DFT results

- Cd4ZnSTe4 in Imm2: PET-MAD-S 1.6 (machine-learned potential) Voigt–Reuss–Hill shear modulus 15.68 GPa, Hill-averaged Young's modulus 41.95 GPa, Poisson's ratio (Voigt–Reuss–Hill average) 0.337, longitudinal sound speed in the polycrystalline material 3.396 km/s, polycrystalline shear wave velocity 1.683 km/s, θD from elastic constants 177.7 K
- Zn4CdS3Se2 in I4mm: SevenNet-0 (machine-learned potential) Voigt–Reuss–Hill shear modulus 19.48 GPa, Hill-averaged Young's modulus 52.97 GPa, stiffness matrix element C11 120.1 GPa, stiffness matrix element C12 32.97 GPa, stiffness matrix element C13 38.85 GPa, stiffness matrix element C33 104.8 GPa
- InAlO3 in C2/m: MACE-MPA-0+D3(BJ) (machine-learned potential) Voigt–Reuss–Hill shear modulus 52.61 GPa, Hill-averaged Young's modulus 141.1 GPa, Poisson's ratio (Voigt–Reuss–Hill average) 0.341
- CaAg2Se2 in P-3m1: PET-OMAD-S (machine-learned potential) Voigt–Reuss–Hill shear modulus 20.96 GPa, Hill-averaged Young's modulus 55.98 GPa, stiffness matrix element C11 89.48 GPa, stiffness matrix element C12 46.31 GPa, stiffness matrix element C13 40.06 GPa, stiffness matrix element C33 80.33 GPa